First-principles data

Within r²SCAN, Sr2BiSb2 [Immm] is found to have a cell volume V of 337.6 Å³ and a number of atoms in the cell of 10. Within r²SCAN+D3(BJ), Hf2Ni2BiSb [C2/m] is found to have a cell volume V (24 atoms) of 507.2 Å³. Hf2ZrN2 [R3m] was studied in r²SCAN, where its cell volume V (hexagonal axes, Z = 3) equals 210.4 Å³. AgCuHgSnS4 [I-4] was studied in HSE, where its cell volume V (Z = 2) equals 370.4 Å³. Within r²SCAN, Ta2CrFe [P4/mmm] is found to have a cell volume V (4 atoms) of 57.88 Å³. Within r²SCAN, GaBi (gallium bismide) [Pm-3m] is found to have a cell volume V of 50.84 Å³ and a number of formula units Z of 1. Na2S (sodium monosulfide) [P42/mnm] was studied in GGA-PBEsol, where its cell volume V equals 162.3 Å³ and its number of atoms in the cell equals 6. Within r²SCAN, Ti3Cu3O [Fd-3m] is found to have a cell volume V of 1392 Å³ and a number of atoms in the cell of 112. MoAu5 [C2/m] was studied in r²SCAN, where its cell volume V equals 207.6 Å³ and its number of atoms in the cell equals 12. Within r²SCAN, TiZrC2 [R-3m] is found to have a cell volume V (hexagonal axes) of 139.4 Å³ and a number of formula units Z of 3. Within GGA-PBEsol, ceria (ceric oxide) [Fm-3m] is found to have a cell volume V of 157.9 Å³ and a number of atoms in the cell of 12. Within MACE-MPA-0+D3(BJ) (machine-learned potential), Cs2MgBr2Cl2 [I4/mmm] is found to have a cell volume V of 466.7 Å³ and a number of atoms in the cell of 14. Within r²SCAN, rutile iron difluoride [P42/mnm] is found to have a cell volume V of 72.54 Å³ and a number of formula units Z of 2. W3MoS5Se3 [P3m1] was studied in rev-vdW-DF2, where its cell volume V equals 226.8 Å³, its number of formula units Z equals 1 and its volume per atom equals 18.90 Å³. Within HSE, Sr2Cu2MgO2S2 [I4/mmm] is found to have a cell volume V (Z = 2) of 283.5 Å³. cubic K2SnBr6 [Fm-3m] was studied in r²SCAN, where its cell volume V (36 atoms) equals 1207 Å³ and its volume per atom equals 33.53 Å³. SrGe2Br6 [C2/m] was studied in r²SCAN+rVV10, where its cell volume V equals 570.6 Å³ and its number of formula units Z equals 2. Sc10As3Se3 [P-62m] was studied in r²SCAN, where its cell volume V (16 atoms) equals 308.8 Å³ and its volume per atom equals 19.30 Å³. Within EAM (force field), Cu5Al [P-62m] is found to have a cell volume V (6 atoms) of 75.96 Å³. CdMg3S2Te2 [Cmm2] was studied in r²SCAN, where its cell volume V equals 451.7 Å³, its number of formula units Z equals 2 and its volume per atom equals 28.23 Å³. V4C2InSn [P-6m2] was studied in HSE, where its cell volume V equals 104.2 Å³, its number of formula units Z equals 1 and its volume per atom equals 13.03 Å³. Within MACE-MPA-0 (machine-learned potential), K2Pd2CoS4 [Fmmm] is found to have a cell volume V of 877.4 Å³ and a number of formula units Z of 4. CdAsP [C2] was studied in r²SCAN+rVV10, where its cell volume V equals 280.2 Å³ and its number of atoms in the cell equals 12. Mg2IrB2 [P4/mbm] was studied in r²SCAN, where its cell volume V (Z = 2) equals 118.0 Å³.